First-principles data

| crystal | space group | system | theory | remark | result |
|---|---|---|---|---|---|
| GeMnO4 | Cmmm | element: O, face: (1 0 0) | r2SCAN+U | - | energy of a vacancy of O in a face 0.47 eV |
| BiO4Y (010) | C2/c | terminated by 2 O over Y | r2SCAN | - | surface energy 1.0 J/m² |
| amorphous Al0.61Mg0.17B0.14Ti0.08O1.455 | - | - | r2SCAN+rVV10 | a learned potential made the glass; this method failed its lab check; its conductivities tend to be low | Allen-Feldman thermal conductivity at 300 K 1.29 W/(m K); thermal diffusivity at 300 K 0.526 mm²/s |
| O12P2STaY | Cc | - | r2SCAN | without LO-TO splitting | highest zone-center phonon 1335 cm⁻¹ |